First-principles data

Calculations on TiTa2Rh (P4mm) with r2SCAN meta-GGA yield a Ti 3d PDOS at EF (states/eV/Ti atom) of 0.53, a Ta 5d PDOS at EF (states/eV/Ta atom) of 0.52 and a Rh 4d PDOS at EF (states/eV/Rh atom) of 0.36.

Calculations on Ti2Ni3In2 (R-3m) with r2SCAN meta-GGA yield a Ti 3d PDOS at EF (states/eV/Ti atom) of 0.57, a Ni 3d PDOS at EF (states/eV/Ni atom) of 0.39, an In 5s PDOS at EF (states/eV/In atom) of 0.075 and an In 5p PDOS at EF (states/eV/In atom) of 0.096.

Calculations on B2 ScRh with r2SCAN meta-GGA yield a Sc 3d PDOS at EF (states/eV/Sc atom) of 0.20 and a Rh 4d PDOS at EF (states/eV/Rh atom) of 0.22.

With r2SCAN meta-GGA, we obtain for Ca8IrIn2 (C2/m) a Ca 3d PDOS at EF (states/eV/Ca atom) of 0.65, an Ir 5d PDOS at EF (states/eV/Ir atom) of 0.17, an In 5s PDOS at EF (states/eV/In atom) of 0.024 and an In 5p PDOS at EF (states/eV/In atom) of 0.90.